{"formula": "LaYV₂O₆", "sg": "P-3m1, no. 164", "xc": "r2SCAN", "remark": "another spin order may be lower", "net moment per formula unit [μB]": 4.0}